{"compound": "LaCuAuSi2", "space_group": "I-4m2", "method": "r2SCAN meta-GGA", "plasma frequency [eV]": 4.61, "rms Fermi velocity [×10⁵ m/s]": 7.49, "resistivity times mean free path [×10⁻¹⁶ Ω m²]": 17.9, "lowest plasma frequency [eV]": 4.42, "highest plasma frequency [eV]": 4.71, "resistivity times mean free path along best axis [×10⁻¹⁶ Ω m²]": 17.0}
{"compound": "Li4Mg2HgTl", "space_group": "P-4m2", "method": "r2SCAN meta-GGA", "plasma frequency [eV]": 6.11, "rms Fermi velocity [×10⁵ m/s]": 9.55, "resistivity times mean free path [×10⁻¹⁶ Ω m²]": 12.9, "lowest plasma frequency [eV]": 5.65, "highest plasma frequency [eV]": 6.32, "resistivity times mean free path along best axis [×10⁻¹⁶ Ω m²]": 12.0}
{"compound": "YbNiIr", "space_group": "Imma, #74", "method": "r2SCAN meta-GGA", "plasma frequency [eV]": 3.10, "rms Fermi velocity [×10⁵ m/s]": 1.69, "resistivity times mean free path [×10⁻¹⁶ Ω m²]": 12.0, "lowest plasma frequency [eV]": 2.73, "highest plasma frequency [eV]": 3.62, "resistivity times mean free path along best axis [×10⁻¹⁶ Ω m²]": 10.2}
{"compound": "Na3Ce2ThS6", "space_group": "C2/m, #12", "method": "r2SCAN meta-GGA", "plasma frequency [eV]": 0.80, "rms Fermi velocity [×10⁵ m/s]": 0.95, "resistivity times mean free path [×10⁻¹⁶ Ω m²]": 84.1, "lowest plasma frequency [eV]": 0.55, "highest plasma frequency [eV]": 0.94, "resistivity times mean free path along best axis [×10⁻¹⁶ Ω m²]": 64.4}
{"compound": "YPt2In2", "space_group": "P-3m1, #164", "method": "r2SCAN meta-GGA", "plasma frequency [eV]": 4.88, "rms Fermi velocity [×10⁵ m/s]": 8.60, "resistivity times mean free path [×10⁻¹⁶ Ω m²]": 18.2, "lowest plasma frequency [eV]": 4.29, "highest plasma frequency [eV]": 5.88, "resistivity times mean free path along best axis [×10⁻¹⁶ Ω m²]": 12.2}
{"compound": "Ca2Co2GeC", "space_group": "Immm, #71", "method": "r2SCAN meta-GGA", "plasma frequency [eV]": 2.66, "rms Fermi velocity [×10⁵ m/s]": 5.21, "resistivity times mean free path [×10⁻¹⁶ Ω m²]": 40.2, "lowest plasma frequency [eV]": 0.50, "highest plasma frequency [eV]": 4.29, "resistivity times mean free path along best axis [×10⁻¹⁶ Ω m²]": 15.9}
{"compound": "Rh2ZnGa2", "space_group": "P4/mbm, #127", "method": "r2SCAN meta-GGA", "plasma frequency [eV]": 5.44, "rms Fermi velocity [×10⁵ m/s]": 6.90, "resistivity times mean free path [×10⁻¹⁶ Ω m²]": 12.2, "lowest plasma frequency [eV]": 4.43, "highest plasma frequency [eV]": 5.87, "resistivity times mean free path along best axis [×10⁻¹⁶ Ω m²]": 10.7}
{"compound": "InAl2SnS6", "space_group": "C2/c", "method": "r2SCAN meta-GGA", "plasma frequency [eV]": 1.12, "rms Fermi velocity [×10⁵ m/s]": 2.29, "resistivity times mean free path [×10⁻¹⁶ Ω m²]": 95.9, "lowest plasma frequency [eV]": 0.61, "highest plasma frequency [eV]": 1.64, "resistivity times mean free path along best axis [×10⁻¹⁶ Ω m²]": 46.8}
{"compound": "ScCd2Sn", "space_group": "P4/mmm", "method": "r2SCAN meta-GGA", "plasma frequency [eV]": 5.29, "rms Fermi velocity [×10⁵ m/s]": 8.59, "resistivity times mean free path [×10⁻¹⁶ Ω m²]": 15.8, "lowest plasma frequency [eV]": 4.80, "highest plasma frequency [eV]": 5.52, "resistivity times mean free path along best axis [×10⁻¹⁶ Ω m²]": 14.7}
{"compound": "CaFeIn5", "space_group": "P4/mmm, #123", "method": "r2SCAN meta-GGA", "plasma frequency [eV]": 3.41, "rms Fermi velocity [×10⁵ m/s]": 4.90, "resistivity times mean free path [×10⁻¹⁶ Ω m²]": 22.5, "lowest plasma frequency [eV]": 3.11, "highest plasma frequency [eV]": 3.93, "resistivity times mean free path along best axis [×10⁻¹⁶ Ω m²]": 17.3}
{"compound": "LaMg2Ru", "space_group": "Cmcm, #63", "method": "r2SCAN meta-GGA", "plasma frequency [eV]": 2.96, "rms Fermi velocity [×10⁵ m/s]": 3.17, "resistivity times mean free path [×10⁻¹⁶ Ω m²]": 20.2, "lowest plasma frequency [eV]": 2.50, "highest plasma frequency [eV]": 3.29, "resistivity times mean free path along best axis [×10⁻¹⁶ Ω m²]": 16.7}
{"compound": "MoRhPt", "space_group": "Imm2, #44", "method": "r2SCAN meta-GGA", "plasma frequency [eV]": 6.64, "rms Fermi velocity [×10⁵ m/s]": 6.55, "resistivity times mean free path [×10⁻¹⁶ Ω m²]": 7.65, "lowest plasma frequency [eV]": 4.55, "highest plasma frequency [eV]": 8.64, "resistivity times mean free path along best axis [×10⁻¹⁶ Ω m²]": 4.44}
{"compound": "Y3HfP4", "space_group": "Cmmm, #65", "method": "r2SCAN meta-GGA", "plasma frequency [eV]": 4.18, "rms Fermi velocity [×10⁵ m/s]": 8.47, "resistivity times mean free path [×10⁻¹⁶ Ω m²]": 24.0, "lowest plasma frequency [eV]": 4.13, "highest plasma frequency [eV]": 4.25, "resistivity times mean free path along best axis [×10⁻¹⁶ Ω m²]": 23.5}
{"compound": "Pr2BiN", "space_group": "P4/nmm, #129", "method": "r2SCAN+rVV10", "plasma frequency [eV]": 1.36, "rms Fermi velocity [×10⁵ m/s]": 3.79, "resistivity times mean free path [×10⁻¹⁶ Ω m²]": 105, "lowest plasma frequency [eV]": 1.32, "highest plasma frequency [eV]": 1.45, "resistivity times mean free path along best axis [×10⁻¹⁶ Ω m²]": 93.6}
{"compound": "LaNiPdSb2", "space_group": "P4/nmm, #129", "method": "r2SCAN meta-GGA", "plasma frequency [eV]": 3.46, "rms Fermi velocity [×10⁵ m/s]": 4.80, "resistivity times mean free path [×10⁻¹⁶ Ω m²]": 21.7, "lowest plasma frequency [eV]": 2.58, "highest plasma frequency [eV]": 3.82, "resistivity times mean free path along best axis [×10⁻¹⁶ Ω m²]": 17.8}
{"compound": "Sc5CSe4", "space_group": "I4/m", "method": "r2SCAN meta-GGA", "plasma frequency [eV]": 3.29, "rms Fermi velocity [×10⁵ m/s]": 4.12, "resistivity times mean free path [×10⁻¹⁶ Ω m²]": 21.2, "lowest plasma frequency [eV]": 2.64, "highest plasma frequency [eV]": 4.31, "resistivity times mean free path along best axis [×10⁻¹⁶ Ω m²]": 14.1}
{"compound": "Y2Pd5In", "space_group": "I4mm, #107", "method": "r2SCAN meta-GGA", "plasma frequency [eV]": 3.40, "rms Fermi velocity [×10⁵ m/s]": 4.53, "resistivity times mean free path [×10⁻¹⁶ Ω m²]": 21.0, "lowest plasma frequency [eV]": 3.32, "highest plasma frequency [eV]": 3.55, "resistivity times mean free path along best axis [×10⁻¹⁶ Ω m²]": 17.9}
{"compound": "Y3Au4Al4", "space_group": "Immm, #71", "method": "r2SCAN meta-GGA", "plasma frequency [eV]": 4.47, "rms Fermi velocity [×10⁵ m/s]": 5.76, "resistivity times mean free path [×10⁻¹⁶ Ω m²]": 14.9, "lowest plasma frequency [eV]": 3.35, "highest plasma frequency [eV]": 5.61, "resistivity times mean free path along best axis [×10⁻¹⁶ Ω m²]": 9.76}
{"compound": "Ca4Ir7As6", "space_group": "Im-3m", "method": "r2SCAN meta-GGA", "plasma frequency [eV]": 2.07, "rms Fermi velocity [×10⁵ m/s]": 2.57, "resistivity times mean free path [×10⁻¹⁶ Ω m²]": 33.0}
{"compound": "BaAu2Bi4", "space_group": "P42/mnm, #136", "method": "r2SCAN+rVV10", "plasma frequency [eV]": 3.35, "rms Fermi velocity [×10⁵ m/s]": 5.20, "resistivity times mean free path [×10⁻¹⁶ Ω m²]": 25.2, "lowest plasma frequency [eV]": 3.14, "highest plasma frequency [eV]": 3.45, "resistivity times mean free path along best axis [×10⁻¹⁶ Ω m²]": 23.2}
{"compound": "Sc8As3PSe3", "space_group": "R-3m", "method": "r2SCAN meta-GGA", "plasma frequency [eV]": 2.68, "rms Fermi velocity [×10⁵ m/s]": 3.26, "resistivity times mean free path [×10⁻¹⁶ Ω m²]": 25.4, "lowest plasma frequency [eV]": 2.64, "highest plasma frequency [eV]": 2.76, "resistivity times mean free path along best axis [×10⁻¹⁶ Ω m²]": 24.5}
{"compound": "TiV2W", "space_group": "P4/mmm, #123", "method": "r2SCAN meta-GGA", "plasma frequency [eV]": 5.82, "rms Fermi velocity [×10⁵ m/s]": 4.90, "resistivity times mean free path [×10⁻¹⁶ Ω m²]": 7.63, "lowest plasma frequency [eV]": 5.71, "highest plasma frequency [eV]": 6.03, "resistivity times mean free path along best axis [×10⁻¹⁶ Ω m²]": 7.01}
{"compound": "YSc3Ni2", "space_group": "C2/m, #12", "method": "r2SCAN meta-GGA", "plasma frequency [eV]": 2.02, "rms Fermi velocity [×10⁵ m/s]": 2.11, "resistivity times mean free path [×10⁻¹⁶ Ω m²]": 27.2, "lowest plasma frequency [eV]": 1.70, "highest plasma frequency [eV]": 2.48, "resistivity times mean free path along best axis [×10⁻¹⁶ Ω m²]": 18.9}
{"compound": "TbNiIn2", "space_group": "Cmcm", "method": "r2SCAN meta-GGA", "plasma frequency [eV]": 3.66, "rms Fermi velocity [×10⁵ m/s]": 4.95, "resistivity times mean free path [×10⁻¹⁶ Ω m²]": 19.4, "lowest plasma frequency [eV]": 3.09, "highest plasma frequency [eV]": 4.31, "resistivity times mean free path along best axis [×10⁻¹⁶ Ω m²]": 14.3}
{"compound": "Sc2AuGa", "space_group": "P4/mmm, #123", "method": "r2SCAN meta-GGA", "plasma frequency [eV]": 4.24, "rms Fermi velocity [×10⁵ m/s]": 5.08, "resistivity times mean free path [×10⁻¹⁶ Ω m²]": 14.5, "lowest plasma frequency [eV]": 4.13, "highest plasma frequency [eV]": 4.43, "resistivity times mean free path along best axis [×10⁻¹⁶ Ω m²]": 12.6}
{"compound": "K4P3", "space_group": "Cmcm, #63", "method": "r2SCAN+rVV10", "plasma frequency [eV]": 1.39, "rms Fermi velocity [×10⁵ m/s]": 2.77, "resistivity times mean free path [×10⁻¹⁶ Ω m²]": 73.9, "lowest plasma frequency [eV]": 0.36, "highest plasma frequency [eV]": 2.25, "resistivity times mean free path along best axis [×10⁻¹⁶ Ω m²]": 28.7}
{"compound": "Li3AuGa2", "space_group": "I41/amd, #141", "method": "r2SCAN meta-GGA", "plasma frequency [eV]": 6.39, "rms Fermi velocity [×10⁵ m/s]": 9.69, "resistivity times mean free path [×10⁻¹⁶ Ω m²]": 12.1, "lowest plasma frequency [eV]": 5.54, "highest plasma frequency [eV]": 6.78, "resistivity times mean free path along best axis [×10⁻¹⁶ Ω m²]": 10.7}
{"compound": "Y6CoIn2", "space_group": "Fm-3m, #225", "method": "r2SCAN meta-GGA", "plasma frequency [eV]": 2.10, "rms Fermi velocity [×10⁵ m/s]": 2.22, "resistivity times mean free path [×10⁻¹⁶ Ω m²]": 36.1, "spin polarisation of current [%]": -48}
{"compound": "Mg2Ni2AgZn5", "space_group": "P4/mbm, #127", "method": "r2SCAN meta-GGA", "plasma frequency [eV]": 5.34, "rms Fermi velocity [×10⁵ m/s]": 6.64, "resistivity times mean free path [×10⁻¹⁶ Ω m²]": 12.3, "lowest plasma frequency [eV]": 5.04, "highest plasma frequency [eV]": 5.91, "resistivity times mean free path along best axis [×10⁻¹⁶ Ω m²]": 11.1}
{"compound": "SrIr2Ga2", "space_group": "P4/nmm, #129", "method": "r2SCAN meta-GGA", "plasma frequency [eV]": 3.74, "rms Fermi velocity [×10⁵ m/s]": 5.53, "resistivity times mean free path [×10⁻¹⁶ Ω m²]": 20.3, "lowest plasma frequency [eV]": 2.41, "highest plasma frequency [eV]": 4.25, "resistivity times mean free path along best axis [×10⁻¹⁶ Ω m²]": 15.9}
{"compound": "SrLaN4", "space_group": "C2, #5", "method": "r2SCAN meta-GGA", "plasma frequency [eV]": 4.64, "rms Fermi velocity [×10⁵ m/s]": 5.07, "resistivity times mean free path [×10⁻¹⁶ Ω m²]": 12.2, "lowest plasma frequency [eV]": 2.78, "highest plasma frequency [eV]": 5.46, "resistivity times mean free path along best axis [×10⁻¹⁶ Ω m²]": 8.99}
{"compound": "TiMo7", "space_group": "R-3m, #166", "method": "r2SCAN meta-GGA", "plasma frequency [eV]": 6.19, "rms Fermi velocity [×10⁵ m/s]": 7.20, "resistivity times mean free path [×10⁻¹⁶ Ω m²]": 10.0, "lowest plasma frequency [eV]": 6.08, "highest plasma frequency [eV]": 6.40, "resistivity times mean free path along best axis [×10⁻¹⁶ Ω m²]": 9.37}